Simulation summary

compound, system, functional, remark, result
zinc occupying Ge or Si lattice sites at the interface of Si0.5Ge0.5 on (001)-oriented silicon, 1.69×10¹⁴ per cm², r²SCAN, the alloy is an ordered stand-in, solute segregation energy ΔE_seg referenced to a bulk-like site in Si -0.43 eV; energy of segregation to the interface from within Si0.5Ge0.5 0.07 eV; partition energy in Si0.5Ge0.5 relative to Si -0.50 eV
substitutional Sb on the Ge site at the GeO2/Ge(001) interface, 1.55×10¹⁴ per cm², HSE, an idealized interface; this method failed its lab check, solute segregation energy ΔE_seg referenced to a bulk-like site in Ge 0.01 eV
cadmium sitting on aluminum or gallium sites where the Al0.5Ga0.5As layer meets the underlying GaAs(001), 0.78×10¹⁴ per cm², r²SCAN, -, energy of segregation to the interface from within GaAs 0.03 eV; energy of segregation to the interface from within Al0.5Ga0.5As -0.03 eV
interstitial chlorine impurity at the film-substrate interface of Si0.75Ge0.25 on Si(110), 1.19×10¹⁴ per cm², r²SCAN, the alloy is an ordered stand-in, solute segregation energy ΔE_seg referenced to a bulk-like site in Si -0.10 eV; energy of segregation to the interface from within Si0.75Ge0.25 -0.02 eV; partition energy in Si0.75Ge0.25 relative to Si -0.08 eV
selenium occupying the nitrogen site at the boundary between the In0.25Ga0.75N layer and the underlying GaN(0001), 2.85×10¹⁴ per cm², r²SCAN, -, energy of segregation to the interface from within GaN -0.50 eV; energy of segregation to the interface from within In0.25Ga0.75N -0.15 eV; impurity energy difference (In0.25Ga0.75N bulk minus GaN bulk) -0.35 eV
germanium sitting on aluminum or indium sites where the In0.5Al0.5As layer meets the underlying InP(001), 1.43×10¹⁴ per cm², HSE, -, energy of segregation to the interface from within InP -0.13 eV; energy of segregation to the interface from within In0.5Al0.5As 0.00 eV; impurity energy difference (In0.5Al0.5As bulk minus InP bulk) -0.13 eV
cadmium sitting on gallium or indium sites where the In0.5Ga0.5As layer meets the underlying InP(001), 1.43×10¹⁴ per cm², HSE, -, energy of segregation to the interface from within InP -0.25 eV; energy of segregation to the interface from within In0.5Ga0.5As 0.07 eV; impurity energy difference (In0.5Ga0.5As bulk minus InP bulk) -0.32 eV
W_Ti substitutional defect at the interface between TiSi(101) and Si(001), 1.69×10¹⁴ per cm², r²SCAN, an idealized interface; this method failed its lab check, "energy of segregation to the interface from within TiSi -0.08 eV; Δφ_Bn, doped minus clean interface -0.08 eV"
aluminum occupying the gallium site at the boundary between the InAs layer and the underlying GaSb(001), 0.66×10¹⁴ per cm², r²SCAN, -, energy of segregation to the interface from within GaSb -0.02 eV; band offset shift (InAs − GaSb) 0.00 eV
Zr_Ni substitutional defect at the interface between NiSi(100) and Si(111), 1.3×10¹⁴ per cm², r²SCAN, another sort of site lies lower; the contact is strongly strained; an idealized interface; this method failed its lab check, energy of segregation to the interface from within NiSi -1.24 eV
S in place of Si at the interface of C54-TiSi2(010) on Si(001), 0.67×10¹⁴ per cm², r²SCAN, the contact is strongly strained; an idealized interface; this method failed its lab check, solute segregation energy ΔE_seg referenced to a bulk-like site in Si -2.61 eV; dopant energy at the interface minus that in bulk C54-TiSi2 -0.82 eV
La in place of Ti at the interface of TiSi(101) on Si(001), 1.69×10¹⁴ per cm², r²SCAN, another sort of site lies lower; an idealized interface; this method failed its lab check, "energy of segregation to the interface from within TiSi -1.38 eV; Δφ_Bn, doped minus clean interface -0.11 eV"